DFT results

Calculations on AlB$_{3}$N$_{4}$ (P$\bar{4}$3m, #215) with DFT (PBEsol) yield a unit-cell volume (Z = 1) of 55.73 Å³ and a volume per atom of 6.967 Å³. With DFT (PBEsol), we obtain for ScAl2BN4 (P3m1) a unit-cell volume of 82.18 Å³ and a number of formula units Z of 1. With MACE-MPA-0 (machine-learned potential), we obtain for cesium hexachlorobismuthate(III) (Cs$_{3}$BiCl$_{6}$) (Fm$\bar{3}$m, #225) a unit-cell volume (40 atoms) of 1714 Å³. Calculations on MoCsCl$_{4}$ (P4/mbm, #127) with r2SCAN+rVV10 yield a unit-cell volume of 350.3 Å³, a number of formula units Z of 2 and a volume per atom of 29.19 Å³. Calculations on CoKO$_{2}$ (I$\bar{4}$2d, #122) with r2SCAN meta-GGA yield a unit-cell volume (Z = 4) of 233.4 Å³. With HSE06 hybrid DFT, we obtain for Rh$_{5}$IrW$_{2}$ (Amm2, #38) a unit-cell volume (Z = 2) of 222.3 Å³. Calculations on Mo$_{3}$TaAs$_{4}$ (Fmm2, #42) with DFT (PBE) yield a unit-cell volume of 533.9 Å³ and a number of formula units Z of 4. Calculations on lithium orthotitanate (Li$_{4}$TiO$_{4}$) (Cmcm, #63) with HSE06 hybrid DFT yield a unit-cell volume (36 atoms) of 354.6 Å³ and a volume per atom of 9.850 Å³. Calculations on PdY$_{5}$Te$_{4}$ (I4/m, #87) with r2SCAN meta-GGA yield a unit-cell volume of 575.6 Å³ and a number of formula units Z of 2. With rVV10, we obtain for AmNTe (P4/nmm, #129) a unit-cell volume (Z = 2) of 126.1 Å³. Calculations on cubic sodium bismuthide with r2SCAN meta-GGA yield a unit-cell volume (Z = 4) of 440.6 Å³. With r2SCAN+rVV10, we obtain for Mg3Cd5Se16 (R-3) a unit-cell volume (hexagonal axes, 72 atoms) of 1698 Å³ and a volume per atom of 23.59 Å³. Calculations on CuGeNO (Pmmn, #59) with r2SCANh+SOC yield a unit-cell volume of 81.24 Å³ and a number of formula units Z of 2. Calculations on Zn5S2Se2Te (R3m) with r2SCAN meta-GGA yield a unit-cell volume (hexagonal axes, 30 atoms) of 676.3 Å³. With HISS, we obtain for LiGeSb (P6$_{3}$mc, #186) a unit-cell volume of 145.3 Å³ and a number of formula units Z of 2. With HISS, we obtain for Mg₄STeSe₂ (Amm2, No. 38) a unit-cell volume (16 atoms) of 430.6 Å³ and a volume per atom of 26.91 Å³. With r2SCAN meta-GGA, we obtain for LaCa (P4/nmm, #129) a unit-cell volume of 161.6 Å³ and a number of atoms in the cell of 4. With DFT-LDA, we obtain for TlScZnSSe$_{3}$ (P1, #1) a unit-cell volume (Z = 1) of 176.4 Å³. Calculations on Ac$_{2}$BaO$_{4}$ (R$\bar{3}$m, #166) with r2SCAN+rVV10 yield a unit-cell volume (hexagonal axes) of 400.3 Å³ and a number of atoms in the cell of 21. Calculations on ZnY$_{4}$Te$_{3}$ (Cmcm, #63) with r2SCAN+rVV10 yield a unit-cell volume of 881.9 Å³ and a number of atoms in the cell of 32. Calculations on HfSc$_{4}$N$_{4}$ (I4/m, #87) with r2SCAN+rVV10 yield a unit-cell volume (Z = 2) of 229.0 Å³. With r2SCAN meta-GGA, we obtain for Mo$_{4}$SiP$_{3}$ (P$\bar{6}$m2, #187) a unit-cell volume (Z = 1) of 116.4 Å³. Calculations on NaBiZr2O6 (Imm2) with vdW-DF3-opt1 yield a unit-cell volume (20 atoms) of 267.1 Å³. Calculations on Ag$_{4}$Li$_{2}$K$_{3}$Sb$_{3}$S$_{12}$ (I$\bar{4}$, #82) with r2SCAN+rVV10 yield a unit-cell volume (48 atoms) of 1163 Å³.